At the DFT (LDA) level, NaAgF6 [R-3m] (at 1.5 GPa) shows a lowest optical-branch frequency at the BZ center (negative for an imaginary mode) of -88.38 cm⁻¹.

According to MACE-MPA-0 (machine-learned potential), CdLa2SiO6 [R-3] has a lowest optical-branch frequency at the BZ center (negative for an imaginary mode) of 93.42 cm⁻¹.

According to r2SCAN+rVV10, CoTeI [Pmmn] (at 2 GPa) has a lowest optical-branch frequency at the BZ center (negative for an imaginary mode) of 54.92 cm⁻¹.

According to r2SCAN+D3(BJ), gamma-InSe [R3m] (+2.25% shear strain between [1-100] and [11-20]) has a lowest optical-branch frequency at the BZ center (negative for an imaginary mode) of 40.29 cm⁻¹.

According to DFT-PBEsol, Cs2Mg2PAs [P4mm] has a lowest optical-branch frequency at the BZ center (negative for an imaginary mode) of 59.14 cm⁻¹.

According to BLYP, La2CdSi [Fm-3m] has a lowest optical-branch frequency at the BZ center (negative for an imaginary mode) of 108.4 cm⁻¹.

According to rVV10, In2Al2NP3 [Pmm2] has a lowest optical-branch frequency at the BZ center (negative for an imaginary mode) of 66.49 cm⁻¹.

According to DFT-PBEsol, monoclinic ZrMo2O8 [C2/c] (-2.4% uniaxial strain along [010], other dimensions held) has a lowest optical-branch frequency at the BZ center (negative for an imaginary mode) of 57.19 cm⁻¹, an average high-frequency dielectric constant of 5.072 and an orientationally averaged refractive index in the long-wavelength limit of 2.252.

At the MACE-MPA-0+D3(BJ) (machine-learned potential) level, Ca4N2ClI [P-6m2] (at 2 GPa) shows a lowest optical-branch frequency at the BZ center (negative for an imaginary mode) of 71.94 cm⁻¹.

According to PET-MAD-S 1.6 (machine-learned potential), K2SCl6 [C2/m] has a lowest optical-branch frequency at the BZ center (negative for an imaginary mode) of 27.45 cm⁻¹.

At the rVV10 level, CH3N3O2Se [P-1] (at 4 GPa) shows a lowest optical-branch frequency at the BZ center (negative for an imaginary mode) of 54.70 cm⁻¹.

According to HSE12, W2Mn4GeSi [P4/mmm] has a lowest optical-branch frequency at the BZ center (negative for an imaginary mode) of 138.8 cm⁻¹.

At the hybrid DFT (HSE06) level, Sr2CAs2ClBr [Cm] (-0.5% uniaxial strain along [010]) shows a lowest optical-branch frequency at the BZ center (negative for an imaginary mode) of 35.05 cm⁻¹.

According to DFT-PBEsol, NiCr [Pmma] has a lowest optical-branch frequency at the BZ center (negative for an imaginary mode) of 132.3 cm⁻¹.

According to PET-OMAD-S (machine-learned potential), pyrite-type SiO2 [Pa-3] (at 1.5 GPa) has a lowest optical-branch frequency at the BZ center (negative for an imaginary mode) of 325.5 cm⁻¹.

According to DFT (r2SCAN), NiAl3 [Pmmm] (+0.8% biaxial strain in the (001) plane) has a lowest optical-branch frequency at the BZ center (negative for an imaginary mode) of 160.7 cm⁻¹.